Simulation summary

Compound & Symmetry & Method & Result \\
\hline
monoclinic Cs$_{3}$PtP$_{2}$ & C2/c & r2SCAN+rVV10 & distance between nearest phosphorus atoms 2.18 Å; Pt–P nearest-neighbor distance 2.28 Å; Cs–P nearest-neighbor distance 3.43 Å; Cs–Pt nearest-neighbor distance 3.52 Å \\
orthorhombic Sr$_{2}$Ge$_{3}$ & Cmcm & DFT-r2SCAN & distance between nearest germanium atoms 2.52 Å; Sr–Ge nearest-neighbor distance 3.21 Å \\
triclinic chromium(III) sulfide & P$\bar{1}$ & DFT-r2SCAN & Cr–S nearest-neighbor distance 2.32 Å \\
Rb3AuI2 & Immm & r2SCAN+rVV10 & Rb–Au nearest-neighbor distance 3.48 Å; Rb–I nearest-neighbor distance 3.60 Å \\